formula; symmetry; theory; remark; result
InGa3AsSb3; Amm2; r2SCAN; doubtful: two programs disagree under PBEsol; "volume of the unit cell 460.4 Å³; number of atoms in the cell 16"
MnV2F6; P42/mnm; r2SCAN+U; -; "volume of the unit cell 229.0 Å³; number of formula units Z 2; volume per atom 12.72 Å³"